Calculated properties

formula, space group, functional, remark, result
monoclinic Sr6CuC2N7, P2_1/c, r²SCAN + SOC, "The undoped crystal's own electrons and holes change the coefficient by 10 μV/K or more up to 10¹⁸ per cm³ at 900 K, and the second set's often at heavier doping and lower temperature too. Those values hang on the gap, and on giving electrons and holes the same relaxation time. r2SCAN usually makes a gap too narrow. HSE06 gives these bands a gap of 2.31 eV; The holes are so heavy that they may hop rather than move in bands, which the calculation assumes", undoped conductivity over relaxation time (900 K) 0.0014 ×10¹⁸ per Ω m s
tetragonal MnKRbF4, I4mm, r²SCAN+U, -, energy above hull 9 meV/atom; density 3.54 g/cm³
monoclinic CrCeN2, P2_1/c, r2SCAN meta-GGA, -, calculated band gap 0.52 eV
Sr2IrBiN, P4/mmm, r²SCAN+rVV10, -, elastic constant (C11) 88.2 GPa; elastic constant (C12) 23.4 GPa; elastic constant (C13) 42.9 GPa; elastic constant (C33) 357 GPa; elastic constant (C44) 23.1 GPa; elastic constant (C66) 7.2 GPa